pyrochlore gadolinium pyrogermanate (Gd2Ge2O7) by r2SCAN -> isochoric heat capacity (50 K) 29 J/(mol K), isochoric heat capacity (100 K) 77 J/(mol K), isochoric heat capacity (200 K) 161 J/(mol K), isochoric heat capacity (298 K) 207 J/(mol K), isochoric heat capacity (600 K) 254 J/(mol K), isochoric heat capacity (1000 K) 266 J/(mol K)
monoclinic In2CaF8 (#12) by r2SCAN -> isochoric heat capacity (50 K) 53 J/(mol K), isochoric heat capacity (100 K) 121 J/(mol K), isochoric heat capacity (200 K) 201 J/(mol K), isochoric heat capacity (298 K) 235 J/(mol K), isochoric heat capacity (600 K) 263 J/(mol K), isochoric heat capacity (1000 K) 271 J/(mol K)
Ba3Fe2TeO9 (P63mc) by r2SCAN+U -> isochoric heat capacity (50 K) 63 J/(mol K), isochoric heat capacity (100 K) 148 J/(mol K), isochoric heat capacity (200 K) 253 J/(mol K), isochoric heat capacity (298 K) 303 J/(mol K), isochoric heat capacity (600 K) 352 J/(mol K), isochoric heat capacity (1000 K) 366 J/(mol K)
rhombohedral PtTe (#166) by r2SCAN+rVV10 -> isochoric heat capacity (50 K) 21.2 J/(mol K), isochoric heat capacity (100 K) 38.0 J/(mol K), isochoric heat capacity (200 K) 46.4 J/(mol K), isochoric heat capacity (298 K) 48.2 J/(mol K), isochoric heat capacity (600 K) 49.4 J/(mol K), isochoric heat capacity (1000 K) 49.8 J/(mol K) [experiment: PtTe (C2/m): heat capacity = 11.93 cal/(mol K) (298 K)]
monoclinic trisodium borate (Na3BO3) (#14) by r2SCAN -> isochoric heat capacity (50 K) 20.3 J/(mol K), isochoric heat capacity (100 K) 63.0 J/(mol K), isochoric heat capacity (200 K) 107.8 J/(mol K), isochoric heat capacity (298 K) 128.8 J/(mol K), isochoric heat capacity (600 K) 156.1 J/(mol K), isochoric heat capacity (1000 K) 166.6 J/(mol K)
orthorhombic manganese orthovanadate (Mn3V2O8) (#64) by r2SCAN+U -> isochoric heat capacity (50 K) 34 J/(mol K), isochoric heat capacity (100 K) 105 J/(mol K), isochoric heat capacity (200 K) 200 J/(mol K), isochoric heat capacity (298 K) 247 J/(mol K), isochoric heat capacity (600 K) 299 J/(mol K), isochoric heat capacity (1000 K) 315 J/(mol K)
monoclinic Ba3Ge2N2 (#11) by r2SCAN+rVV10 -> isochoric heat capacity (50 K) 63.7 J/(mol K), isochoric heat capacity (100 K) 111.3 J/(mol K), isochoric heat capacity (200 K) 146.3 J/(mol K), isochoric heat capacity (298 K) 158.9 J/(mol K), isochoric heat capacity (600 K) 170.1 J/(mol K), isochoric heat capacity (1000 K) 172.9 J/(mol K)
hexagonal neptunium tribromide (NpBr3) (#176) by r2SCAN+rVV10 -> isochoric heat capacity (50 K) 49.6 J/(mol K), isochoric heat capacity (100 K) 81.2 J/(mol K), isochoric heat capacity (200 K) 94.4 J/(mol K), isochoric heat capacity (298 K) 97.2 J/(mol K), isochoric heat capacity (600 K) 99.2 J/(mol K), isochoric heat capacity (1000 K) 99.6 J/(mol K)
rhombohedral thallium bismuth sulfide (TlBiS2) (#166) by r2SCAN+rVV10 -> isochoric heat capacity (50 K) 50.0 J/(mol K), isochoric heat capacity (100 K) 76.4 J/(mol K), isochoric heat capacity (200 K) 92.4 J/(mol K), isochoric heat capacity (298 K) 96.4 J/(mol K), isochoric heat capacity (600 K) 98.8 J/(mol K), isochoric heat capacity (1000 K) 99.6 J/(mol K)
cubic Ni3Nb3C (#227) by r2SCAN -> isochoric heat capacity (50 K) 38.5 J/(mol K), isochoric heat capacity (100 K) 94.5 J/(mol K), isochoric heat capacity (200 K) 137.2 J/(mol K), isochoric heat capacity (298 K) 153.3 J/(mol K), isochoric heat capacity (600 K) 168.0 J/(mol K), isochoric heat capacity (1000 K) 172.2 J/(mol K)
monoclinic VRbP2S7 (#5) by r2SCAN+rVV10 -> isochoric heat capacity (50 K) 69 J/(mol K), isochoric heat capacity (100 K) 134 J/(mol K), isochoric heat capacity (200 K) 204 J/(mol K), isochoric heat capacity (298 K) 234 J/(mol K), isochoric heat capacity (600 K) 263 J/(mol K), isochoric heat capacity (1000 K) 270 J/(mol K)
rhombohedral Nd2(C3H2O6)3·6H2O (#155) by r2SCAN+rVV10 -> isochoric heat capacity (50 K) 122 J/(mol K), isochoric heat capacity (100 K) 270 J/(mol K), isochoric heat capacity (200 K) 482 J/(mol K), isochoric heat capacity (298 K) 641 J/(mol K), isochoric heat capacity (600 K) 922 J/(mol K), isochoric heat capacity (1000 K) 1086 J/(mol K)